Ag2PtI5 in Cm | r²SCAN+rVV10 | calculated electronic band gap: 0.00 eV